ordered Mg₀.₂₅Hg₀.₂₅Zn₀.₅S [#121]
functional: r²SCAN+rVV10
unit-cell volume (16 atoms): 344.3 Å³

WGeNi [I4mm]
functional: DFT (PBE)
unit-cell volume: 84.33 Å³
number of atoms in the cell: 6
volume per atom: 14.06 Å³

GaAlN2 [P3m1]
functional: CHGNet 0.3.0 (machine-learned potential)
unit-cell volume: 89.21 Å³
number of formula units Z: 2

ReRu₃Ta₄ [#166]
functional: DFT (PBE)
unit-cell volume (hexagonal axes, 24 atoms): 386.6 Å³

CrTe₄TiV [#8]
functional: DFT (r2SCAN)
unit-cell volume (14 atoms): 354.8 Å³

NbSb6O12 [R-3]
functional: DFT (PBEsol)
unit-cell volume (hexagonal axes, 57 atoms): 846.6 Å³
volume per atom: 14.85 Å³

CaFNSr [#160]
functional: DFT (r2SCAN)
unit-cell volume (hexagonal axes, Z = 3): 205.2 Å³

Cs2AgTaSe4 [C2]
functional: DFT (r2SCAN)
unit-cell volume (Z = 2): 577.4 Å³

CO₂ [#62]
functional: r²SCAN+D4
unit-cell volume: 168.9 Å³
number of atoms in the cell: 12

Ni3V2O8 [P21/c]
functional: r²SCAN+U
unit-cell volume: 295.1 Å³
number of atoms in the cell: 26

PPdZr [#189]
functional: DFT (PBEsol)
unit-cell volume: 140.4 Å³
number of atoms in the cell: 9
volume per atom: 15.60 Å³

SnPbSi2Ge4 [Fmm2]
functional: GFN1-xTB (tight binding)
unit-cell volume: 850.5 Å³
number of atoms in the cell: 32
volume per atom: 26.58 Å³

CaH₂Ni₂ [#139]
functional: DFT (r2SCAN)
unit-cell volume: 344.1 Å³
number of formula units Z: 6
volume per atom: 11.47 Å³

Ge₃Hf₄SiTi₂ [#8]
functional: DFT (r2SCAN)
unit-cell volume: 359.2 Å³
number of formula units Z: 2

N₂SrZn₂ [#164]
functional: r²SCANh
unit-cell volume: 66.75 Å³
number of atoms in the cell: 5

Ge₈SSb₁₅Zn₈ [#5]
functional: HSEsol
unit-cell volume (64 atoms): 1752 Å³
volume per atom: 27.38 Å³